{"compound": "LiYS2", "space_group": "I41/amd", "method": "SCAN+rVV10", "unit cell volume [Å³]": 323.8, "number of atoms in the cell": 16, "volume per atom [Å³]": 20.24}
{"compound": "BaPdCdGa", "space_group": "R3m", "method": "PET-MAD-S 1.6 (machine-learned potential)", "unit cell volume (hexagonal axes, 12 atoms) [Å³]": 316.8}
{"compound": "cubic BaNbO3", "method": "DFT-PBEsol", "unit cell volume [Å³]": 68.01, "number of atoms in the cell": 5}
{"compound": "europium", "space_group": "Im-3m, #229", "method": "HSE06+D3", "volume of the conventional unit cell [Å³]": 89.20, "number of atoms in the cell": 2}
{"compound": "zirconium monotelluride", "space_group": "P63mc, #186", "method": "DFT (r2SCAN)", "unit cell volume (4 atoms) [Å³]": 115.1}
{"compound": "CaBeC (calcium beryllium carbide)", "space_group": "P4/nmm, #129", "method": "r2SCAN+rVV10", "unit cell volume (Z = 2) [Å³]": 85.56, "volume per atom [Å³]": 14.26}
{"compound": "TiAlO3 (titanium aluminum oxide)", "space_group": "R3c, #161", "method": "DFT-PBEsol", "unit cell volume (hexagonal axes, 30 atoms) [Å³]": 282.8}
{"compound": "BaPbZr2O6 (barium lead zirconium oxide)", "space_group": "Imm2, #44", "method": "DFT-PBEsol", "unit-cell volume (20 atoms) [Å³]": 290.6}
{"compound": "BaMg2LaMn", "space_group": "P4/mmm", "method": "BEEF-vdW", "unit cell volume (Z = 1) [Å³]": 154.8}
{"compound": "antiperovskite Ba3SnO", "method": "DFT (r2SCAN)", "conventional cell volume (Z = 1) [Å³]": 163.5, "volume per atom [Å³]": 32.69}
{"compound": "Ru-Zn-Sn compound RuZnSn4", "space_group": "I4/mcm, #140", "method": "DFT (r2SCAN)", "volume of the unit cell (24 atoms) [Å³]": 502.6}
{"compound": "Li3LaAg4", "space_group": "C2/m", "method": "PET-MAD-S 1.6 (machine-learned potential)", "unit cell volume (16 atoms) [Å³]": 311.1, "volume per atom [Å³]": 19.44}
{"compound": "BaCuGe3 (barium copper germanide)", "space_group": "Fmm2, #42", "method": "DFT-PBEsol", "cell volume (20 atoms) [Å³]": 409.7}
{"compound": "tetrapalladium sulfide", "space_group": "P-421c, #114", "method": "CHGNet 0.3.0 (machine-learned potential)", "conventional cell volume (10 atoms) [Å³]": 153.7}
{"compound": "Ni-Fe compound Ni3Fe", "space_group": "I4/mmm, #139", "method": "SevenNet-0 (machine-learned potential)", "unit cell volume (Z = 2) [Å³]": 88.25, "volume per atom [Å³]": 11.03}
{"compound": "η′-Cu6Sn5", "method": "DFT-PBEsol", "volume of the unit cell (44 atoms) [Å³]": 764.3}